Calculated properties

[r2SCAN] Ca3Y(BO3)3 in Ama2: density = 3.31 g/cm³, cohesive energy = 6.60 eV/atom
[r2SCAN] ReAgO4 in I41/amd: density = 6.25 g/cm³, energy above competing phases = 44 meV/atom, cohesive energy = 4.95 eV/atom [experiment: ReAgO4 (I41/a): density = 7.05 g/cm³ (298 K)]
[r2SCAN] Ta2TiSrS6 in P-31m: density = 5.10 g/cm³, cohesive energy = 5.53 eV/atom, states at Fermi level = 0.58 per eV per atom
[r2SCAN+rVV10] GaSnO4B in Pbcn: density = 5.37 g/cm³, energy above competing phases = 187 meV/atom, cohesive energy = 5.41 eV/atom
[r2SCAN] ScIr3B in Pm-3m: density = 15.05 g/cm³, cohesive energy = 7.02 eV/atom, states at Fermi level = 0.417 per eV per atom
[PBE] WRb2Se4 in C2/m: density = 3.98 g/cm³, energy above competing phases = 13 meV/atom, cohesive energy = 3.75 eV/atom
[r2SCAN+rVV10] CrBaSiS4 in I-4: density = 3.35 g/cm³, energy above competing phases = 80 meV/atom, cohesive energy = 4.64 eV/atom
[PBEsol] Au3Cd in Pm-3m: density = 16.70 g/cm³, mean distance to the nearest neighbour = 2.913 Å, lattice constant a = 4.120 Å, mean distance from the Cd site to its 12 nearest neighbours = 2.913 Å
[rev-vdW-DF2] CdInO2Cl in P-3m1: density = 5.59 g/cm³, energy above competing phases = 119 meV/atom
[r2SCAN] tetragonal ZrOS in P4/nmm: density = 5.60 g/cm³, energy above competing phases = 29 meV/atom, cohesive energy = 6.60 eV/atom [experiment: ZrOS (phase not stated): density = 4.87 g/cm³]
[r2SCAN] HfSrF6 in Fm-3m: density = 3.66 g/cm³, cohesive energy = 5.81 eV/atom
[r2SCAN+rVV10] YTlBr4 in P2/c: density = 4.89 g/cm³, energy above competing phases = 49 meV/atom, cohesive energy = 3.82 eV/atom